{"formula": "Sr4BaN2S2", "sg": "C2/m, monoclinic", "xc": "r²SCAN", "unit cell volume (18 atoms) [Å³]": 470.6}
{"formula": "Ga3AsSb2", "sg": "Cmc2_1, orthorhombic", "xc": "r²SCAN", "unit cell volume [Å³]": 640.8, "number of formula units Z": 4}
{"formula": "RuVO5 (ruthenium vanadium oxide)", "sg": "Cmc2_1, orthorhombic", "xc": "r2SCAN+U", "unit cell volume (Z = 4) [Å³]": 418.6}
{"formula": "MgCu2Ga intermetallic", "sg": "I-4m2, tetragonal", "xc": "MACE-MPA-0 (machine-learned potential)", "unit cell volume [Å³]": 115.3, "number of formula units Z": 2, "volume per atom [Å³]": 14.42}
{"formula": "BaY2O4 (barium yttrium oxide)", "sg": "Pnma, orthorhombic", "xc": "r²SCAN", "unit cell volume [Å³]": 436.5, "number of formula units Z": 4, "volume per atom [Å³]": 15.59}
{"formula": "karrooite (Ti2MgO5)", "sg": "Cmcm, orthorhombic", "xc": "r2SCAN0", "unit cell volume (Z = 4) [Å³]": 355.8, "volume per atom [Å³]": 11.12}
{"formula": "t-HfO2", "xc": "optB88-vdW", "unit cell volume (6 atoms) [Å³]": 65.70}
{"formula": "VSb2Se4", "sg": "C2/m, monoclinic", "xc": "r2SCAN+rVV10", "unit cell volume (28 atoms) [Å³]": 732.2}
{"formula": "Cd4S3Se", "sg": "Pm", "xc": "PET-MAD-S 1.6 (machine-learned potential)", "unit cell volume [Å³]": 418.7, "number of atoms in the cell": 16}
{"formula": "rock-salt ZrN", "sg": "Fm-3m, cubic", "xc": "WC", "unit cell volume [Å³]": 95.33, "number of atoms in the cell": 8}
{"formula": "Hf2ZrTaN4 (hafnium zirconium tantalum nitride)", "sg": "Pmm2, orthorhombic", "xc": "r2SCAN+SOC", "unit cell volume (8 atoms) [Å³]": 91.28, "volume per atom [Å³]": 11.41}
{"formula": "NbK2O3F", "sg": "I4mm, tetragonal", "xc": "r²SCAN", "unit cell volume [Å³]": 214.6, "number of atoms in the cell": 14, "volume per atom [Å³]": 15.33}
{"formula": "Ag2CuSn intermetallic", "sg": "P3m1, trigonal", "xc": "MACE-MPA-0 (machine-learned potential)", "unit cell volume (Z = 3) [Å³]": 227.0, "volume per atom [Å³]": 18.91}
{"formula": "WC-type HfN", "xc": "GGA-PBEsol", "unit cell volume [Å³]": 23.56, "number of formula units Z": 1}
{"formula": "MnCo2Bi intermetallic", "sg": "Immm, orthorhombic", "xc": "MACE-MPA-0 (machine-learned potential)", "unit cell volume (Z = 2) [Å³]": 116.6, "volume per atom [Å³]": 14.57}
{"formula": "NbTiCN", "sg": "P3m1, trigonal", "xc": "r²SCAN", "unit cell volume [Å³]": 42.89, "number of atoms in the cell": 4}
{"formula": "RbAgO2", "sg": "Cmcm", "xc": "MACE-MPA-0 (machine-learned potential)", "unit cell volume [Å³]": 351.9, "number of atoms in the cell": 16}
{"formula": "Ni3InSn2 intermetallic", "sg": "P6/mmm, hexagonal", "xc": "GGA-PBEsol", "unit cell volume [Å³]": 100.7, "number of atoms in the cell": 6}
{"formula": "TiSeS", "sg": "P-3m1", "xc": "PBE+D3(BJ)", "unit cell volume (Z = 2) [Å³]": 114.8}
{"formula": "Cu4TiTe4 (copper titanium telluride)", "sg": "I-42m, tetragonal", "xc": "r²SCAN", "unit cell volume (Z = 2) [Å³]": 427.9, "volume per atom [Å³]": 23.77}
{"formula": "Lu2ZrN3 (lutetium zirconium nitride)", "sg": "P-3m1, trigonal", "xc": "HSE12", "unit cell volume [Å³]": 76.60, "number of atoms in the cell": 6, "volume per atom [Å³]": 12.77}
{"formula": "K5US5", "sg": "C2/m", "xc": "r2SCAN+rVV10", "unit cell volume (Z = 2) [Å³]": 673.4}
{"formula": "BaNb8O14 (barium niobium oxide)", "sg": "Pbam, orthorhombic", "xc": "r²SCAN", "unit cell volume (46 atoms) [Å³]": 574.5}
{"formula": "Ti2Mo3Ni intermetallic", "sg": "P3m1, trigonal", "xc": "LAK", "unit cell volume (6 atoms) [Å³]": 96.08}